Calculated properties

r²SCAN run on trigonal RuCo2Ag (space group P3m1, No. 156) finished: conventional cell volume = 52.92 Å³, number of formula units Z = 1
HSE06 run on monoclinic Cu7AgO4 (space group C2/m, No. 12) finished: unit cell volume (24 atoms) = 356.9 Å³
HSE06 run on chalcopyrite CuAlSe2 (space group I-42d) finished: unit cell volume = 350.9 Å³, number of formula units Z = 4
MACE-MPA-0 (machine-learned potential) run on C14 PuOs2 finished: cell volume = 215.4 Å³, number of formula units Z = 4, volume per atom = 17.95 Å³
PET-MAD-S 1.6 (machine-learned potential) run on tetragonal SbBN2 (space group P-4m2, No. 115) finished: volume of the unit cell = 41.30 Å³, number of atoms in the cell = 4
r²SCAN run on Na7Ca2Pd (space group P4/mmm) finished: unit cell volume (10 atoms) = 343.5 Å³
r²SCAN run on monoclinic Mg2Pd3Ga2 (space group C2/m, No. 12) finished: unit cell volume = 219.9 Å³, number of formula units Z = 2
r2SCAN+rVV10 run on hexagonal Y6RhAs2 (space group P-62m, No. 189) finished: unit cell volume = 223.1 Å³, number of atoms in the cell = 9
vdW-DF-cx run on hexagonal NaNbTe2 (space group P-6m2, No. 187) finished: unit-cell volume (Z = 1) = 102.7 Å³
PET-OMat-S (machine-learned potential) run on cubic LiRh2Ge (space group Fm-3m, No. 225) finished: unit cell volume (16 atoms) = 206.4 Å³, volume per atom = 12.90 Å³
rev-vdW-DF2 run on Ti3V3Pt2 (space group R32) finished: cell volume V (hexagonal axes, Z = 3) = 350.8 Å³
r²SCAN run on orthorhombic TaIrBe (space group Pnma, No. 62) finished: unit cell volume (Z = 4) = 160.0 Å³
r²SCAN run on orthorhombic K2Zr11NbTe8 (space group Amm2, No. 38) finished: unit cell volume = 1152 Å³, number of atoms in the cell = 44
PBEsol run on tetragonal Rb2Ga2PbSn (space group P4mm, No. 99) finished: conventional cell volume = 194.9 Å³, number of atoms in the cell = 6
WC run on Ge3SiO8 (space group Pmmm) finished: unit cell volume (12 atoms) = 110.8 Å³
optB88-vdW run on tetragonal Ba2TiSnO6 (space group P4/mmm, No. 123) finished: volume of the unit cell (10 atoms) = 136.4 Å³
HSE06 run on InAlP2 (space group I-42d) finished: unit cell volume = 366.1 Å³, number of formula units Z = 4
r²SCAN run on tetragonal Ti5Co2Pd13 (space group P4/mmm, No. 123) finished: cell volume V = 287.8 Å³, number of atoms in the cell = 20
PET-OMat-S (machine-learned potential) run on orthorhombic Sr2Ag2SiGe (space group Pmm2, No. 25) (remark: doubtful: it relaxed to a cell whose proportions differ from the given one's by over 8%) finished: cell volume V = 152.3 Å³, number of atoms in the cell = 6
HSE06 run on monoclinic Al3Ga2NPAs3 (space group Cm, No. 8) finished: volume of the conventional unit cell (Z = 2) = 391.1 Å³, volume per atom = 19.55 Å³
HSE06 run on alpha-scandium oxide hydroxide finished: cell volume V = 158.2 Å³, number of formula units Z = 4
r2SCAN+rVV10 run on NeVOF2 (space group P4mm) finished: volume of the unit cell = 56.30 Å³, number of formula units Z = 1
r2SCAN+D4 run on tetragonal scheelite bismuth orthovanadate finished: conventional cell volume (24 atoms) = 302.4 Å³, volume per atom = 12.60 Å³
r²SCAN run on rhombohedral SrCaAuGa (space group R3m, No. 160) finished: cell volume V (hexagonal axes, Z = 3) = 392.6 Å³